{"compound": "SbS", "space_group": "P-3m1", "system": "+2.25% shear strain between [11-20] and [0001]", "method": "r²SCAN+D3(BJ)", "average nearest-neighbor distance ⟨dNN⟩ [Å]": 2.728, "smallest first-neighbour distance of antimony [Å]": 2.663, "distance from Sb to its farthest first-shell neighbor [Å]": 2.902}
{"compound": "ZnSiBiSb", "space_group": "I212121", "method": "r²SCAN0", "volume [Å³ per atom]": 28.3}
{"compound": "CuBSeS", "space_group": "Cc", "method": "DFT-r2SCAN", "ρ_calc [g/cc]": 4.99, "energy relative to the most stable decomposition products [meV atom⁻¹]": 35, "cohesive energy of the solid [eV atom⁻¹]": 4.20}
{"compound": "Ti2MnPd", "space_group": "P4/mmm", "method": "DFT-r2SCAN", "remark": "metallic, and in good metals electrons carry most of the heat", "bulk-to-shear modulus ratio": 3.05, "vl [km/s]": 5.91, "transverse elastic wave velocity vt [km/s]": 2.82, "Debye velocity [km/s]": 3.18, "ΘD [K]": 390, "glass limit of κ_lat [W/(m·K)]": 1.1}